Task: estimate the r2SCAN+rVV10 result for TlNO2(10-10) in P3121 (thickness t = 15.9 Å) (remark: doubtful: the cells may differ in a second way, such as a distortion that only some of them made, so their differences needn't come from the stated change).
Answer: surface ionization energy 5.44 eV

Q: What does HSE give for the (11-1) surface of Cs4Re6(CN)4S9 in P-1 (ending in 2 N (out of CsN2S2) over Cs (out of Cs2S2), 2 C, CsS2 (out of Cs2S2), 2 S, 2 Re, CsS2 (out of CsN2S2) and CsN2S2, from the bulk band edges)?
A: The surface ionization energy is 5.35 eV.

Q: What does HSE give for the (010) surface plane of hafnium molybdenum oxide (Hf2MoO6) in P-1 (Hf termination above O, from the bulk band edges)?
A: The surface ionization energy is 6.35 eV.

Q: What does HSE give for CdZn4Se4S(010) in Imm2 (Se termination above Zn and Zn, from the bulk band edges)?
A: The surface ionization energy is 6.40 eV.

Task: estimate the TM result for a sheet of InSbS2Se in P21/m (2 layers).
Answer: surface ionization energy 5.75 eV

Q: What does GGA-PBEsol give for the (110) surface plane of tin germanide (SnGe3) in Pmm2 (10.6 Å thick hydrogen-passivated film)?
A: The surface ionization energy is 4.51 eV.

Q: What does r²SCAN give for the (100) surface plane of indium aluminum phosphide (InAl2P3) in Imm2?
A: The surface ionization energy is 5.82 eV.

Task: estimate the r²SCAN result for AgGaGeO4(100) in I-4 (O termination above O and AgGaGe, from the bulk band edges).
Answer: surface ionization energy 7.67 eV